At the PBEsol+U level, double perovskite Ca₃ReO₆ (remark: without LO-TO splitting) shows a top optical phonon of 785 cm⁻¹.
At the MACE-MPA-0 (machine-learned potential) level, tetragonal Zr₆WPt (space group I4/mmm) (remark: without LO-TO splitting) shows a top optical phonon of 176 cm⁻¹.
According to LDA, Mg2C3 (space group C2/m) (+3% biaxial strain in the (100) plane, other dimensions held) (remark: without LO-TO splitting) has a top optical phonon of 1708 cm⁻¹.
At the PET-OMat-S (machine-learned potential) level, rhombohedral WTi₂Mo₂C₅ (space group R3m) (remark: without LO-TO splitting) shows a top optical phonon of 677 cm⁻¹.
At the PET-MAD-S 1.6 (machine-learned potential) level, monoclinic SrTeF₆ (space group C2/m) (remark: without LO-TO splitting) shows a top optical phonon of 561 cm⁻¹.
In experiments on YNbO4 (M fergusonite (monoclinic), C2/c), the highest zone-centre phonon is 832 cm⁻¹ (Raman-active modes only, Raman spectroscopy). According to r2SCAN, monoclinic YNbO₄ (space group C2/m) (remark: has imaginary modes; without LO-TO splitting) has a top optical phonon of 847 cm⁻¹.
According to PBEsol, tetragonal BeCdSi₂P₄ (space group I4̄) (remark: without LO-TO splitting) has a top optical phonon of 528 cm⁻¹.
According to PBEsol, tetragonal SrMgAgSn₂ (space group I4̄m2) (under uniaxial strain of -3% in the [001] direction) (remark: without LO-TO splitting) has a top optical phonon of 244 cm⁻¹.